First-principles data

We ran PET-OMat-S (machine-learned potential) on Nb3VP4 in P3m1 (remark: doubtful: it relaxed to a cell whose proportions differ from the given one's by over 8%) and found that its unit-cell volume is 127.3 Å³ and its number of formula units Z is 1. We ran GFN1-xTB (tight binding) on Ti4CN3 in R-3m, rhombohedral and found that its cell volume (hexagonal axes, Z = 3) is 224.6 Å³ and its volume per atom is 9.357 Å³. When the Au-Cu-Sn compound AuCuSn2 in Pnnm, orthorhombic is calculated with PBE+D3, the unit cell volume (8 atoms) is 168.4 Å³. When Rb2KTlI4 (rubidium potassium thallium iodide) in P2/m, monoclinic is calculated with DFT (LDA), the unit cell volume is 335.1 Å³, the number of atoms in the cell is 8 and the volume per atom is 41.88 Å³. We ran PBE+D3(BJ) on Ta2PdS6 in C2/m and found that its cell volume V (Z = 2) is 335.9 Å³. When CuZn2F5 (copper zinc fluoride) in Cmcm, orthorhombic is calculated with DFT-r2SCAN, the cell volume V (Z = 4) is 388.5 Å³ and the volume per atom is 12.14 Å³. When W5SiB2 in I4/mcm is calculated with DFT-r2SCAN, the unit cell volume (32 atoms) is 403.5 Å³. When Ba3As4 (barium arsenide) in Fdd2, orthorhombic is calculated with r2SCAN+rVV10, the conventional cell volume (56 atoms) is 1832 Å³. When Ca5Ti3F16 (calcium titanium fluoride) in R-3m, rhombohedral is calculated with DFT-r2SCAN, the unit cell volume (hexagonal axes) is 905.0 Å³, the number of formula units Z is 3 and the volume per atom is 12.57 Å³. When Ca3CoRhO6 (calcium cobalt rhodium oxide) in R-3c, rhombohedral is calculated with DFT-r2SCAN, the cell volume V (hexagonal axes, Z = 6) is 776.2 Å³ and the volume per atom is 11.76 Å³. We ran r2SCAN+rVV10 on Na2SnS3 (sodium tin sulfide) in C2/m, monoclinic and found that its conventional cell volume is 500.9 Å³ and its number of formula units Z is 4. When the Ta-Al compound TaAl8 in I4/mmm, tetragonal is calculated with DFT-HSE06, the volume of the conventional unit cell (18 atoms) is 292.8 Å³.